Calculations on the (11-1) surface of AgPdZr2F11 (space group C2/m) (ending in PdF2 over F, from the bulk band edges) with hybrid DFT (HSE06) yield a surface ionization energy of 8.01 eV.